Calculated properties

TlAgCa (P-6m2)
functional: r2SCAN
bare conduction-electron plasma energy E_p: 5.23 eV
lowest bare plasma energy over all polarisations: 4.76 eV
energy of the lowest plasmon mode: 1.90 eV
spectral width of the transmission window above the plasmon: 0.00 eV
plasmonic figure of merit −ε′/ε″ at 633 nm: 0.77
opaque-surface solar absorptance α_sol: 34 %

PtTa2Ti2 (I4/mmm)
functional: r2SCAN
ε_2 at 0.5 eV excluding the intraband (Drude) term: 86
ε_2 at 0.75 eV excluding the intraband (Drude) term: 56
ε_2 at 1 eV excluding the intraband (Drude) term: 54
ε_2 at 1.25 eV excluding the intraband (Drude) term: 44
ε_2 at 1.5 eV excluding the intraband (Drude) term: 34
ε_2 at 2 eV excluding the intraband (Drude) term: 22

InGa3As2Sb2 (Amm2), at 6 GPa
functional: r2SCAN
lowest zone-centre optic mode frequency (negative when imaginary): 32.14 cm-1

TcPbCl6 (C2/m)
functional: r²SCAN+rVV10
energy above the convex hull: 46 meV/atom
atomization energy per atom: 3.36 eV atom⁻¹
mass density: 3.81 g cm⁻³
formation energy E_f calculated with spin–orbit coupling (SOC): -1.112 eV atom⁻¹

AgBi(SeO4)2 (I-4)
functional: r2SCAN
remark: signs depend on the cell's orientation
electro-optic coefficient r13: 7.47 pm/V
electro-optic coefficient r51: 4.94 pm/V
electro-optic coefficient r41: 0.72 pm/V
electro-optic coefficient r63: -0.10 pm/V

KBaSb (P63/mmc), (11-20) surface, 8.9 Å film
functional: PBEsol
surface ionization potential: 2.75 eV

GeSi3O8 (P3221), H_i
functional: r²SCAN with HSE06 band edges
ZPL energy for hole capture by the -1 charge state: 4.47 eV
structural relaxation energy after a defect of charge -1 captures a hole: 2.53 eV
free-to-bound emission peak (radiative hole capture, initial q = -1): 1.95 eV
emission FWHM at room temperature for hole capture in charge state -1: 1.01 eV

Sc3Ge5 (Fdd2)
functional: r2SCAN
resistivity × MFP, worst axis: 40.4 ×10⁻¹⁶ Ω m²

Ba20Ta8O39 (C2)
functional: r2SCAN
cell volume per atom: 16.9 Å3/atom

Sr3Au3Sn2 (Cmcm)
functional: r2SCAN
principal component of the electric field gradient at the tin site: 7.21 ×10²¹ V/m²
Sn-site field-gradient asymmetry parameter: 0.73

V9O17 (P-1), +0.75% biaxial strain in the (001) plane
functional: r2SCAN
remark: doubtful: the cells may differ in a second way, such as a distortion that only some of them made, so their differences needn't come from the stated change
density of states N(E) averaged over approximately E_F ± 0.4 eV: 0.402 states/eV per atom
max. atomic spin moment m_s: 1.254 Bohr magnetons
energy relative to the unstrained structure: 1.744 meV/atom

Y3Si5/ZnTe (001) interface
functional: r²SCAN with HSE06 band edges
remark: this method failed a lab check: a barrier's change between two contacts on one III–V crystal; this method failed a lab check: a barrier's change between two nitrides or other such compounds on Si or Ge
electron injection barrier: 0.76 eV
hole injection barrier: 1.20 eV

Ga2Zn5Mg3 (C2/c)
functional: r2SCAN
energy width ΔE of the hyperbolic window: 0.00 eV
absorptive part ε_2 of the interband dielectric function averaged from 800 to 2500 nm: 96

AlZn2Pt2RhZr3 (Amm2)
functional: r2SCAN
remark: metallic, and in good metals electrons carry most of the heat
bulk-to-shear modulus ratio: 3.49
P-wave velocity V_P: 4.71 km s⁻¹
transverse acoustic velocity: 2.15 km s⁻¹
mean sound velocity v_m: 2.42 km s⁻¹
Debye characteristic temperature: 278 K
minimum lattice thermal conductivity κ_min: 0.75 W/m-K

K10PbHf3Mo12O48 (R-3)
functional: r2SCAN
heat of formation: -2.40 eV atom⁻¹

Ga4Ru5Ta (P4/mmm)
functional: r2SCAN
magnetization: 0.025 T
degree of spin polarisation at the Fermi energy: -16 %

Rb4K2Be2O5 (C2/m)
functional: r²SCAN shifted to the HSE06 gap
long-wavelength limit of the optical refractive index n_∞: 1.68
optical dielectric constant: 2.81
refractive index n (λ = 589 nm): 1.70
long-wavelength birefringence: 0.005
optical birefringence at 589 nm: 0.003
Abbe coefficient: 32

GaV8 (I4/mmm)
functional: r2SCAN
modulus of rigidity (G): 50 GPa
Young's modulus of elasticity: 135 GPa

ammonium beryllium borate fluoride (R3)
functional: r²SCAN and r²SCAN+rVV10
frequency of the highest polar LO mode: 3562 cm-1

interface between a-BTbO3 and GaAs
functional: dielectric-dependent PBE0
remark: a learned potential made the glass; this method failed its lab check; 4f levels left out
calculated insulator band gap: 7.157 eV

LaRu2P2 (I4/mmm)
functional: r2SCAN
heat of formation: -1.16 eV atom⁻¹

LiAcPd2Ge2 (P-3m1)
functional: r2SCAN
L*: 79
CIELAB a*: -8
CIELAB b*: 21
chroma (C*_ab): 22

CrZnNaF6 (P-31c)
functional: r²SCAN+U
magnetization: 0.31 T

1L-α-In2Se3 (octahedral In down) in contact with Sc (0001)
functional: r²SCAN+rVV10 with HSE06 band edges
remark: the sheet didn't stay whole; this method failed a lab check: a barrier's change between two contacts, against spectra
electron injection barrier: -0.00807 eV
hole injection barrier: 1.55 eV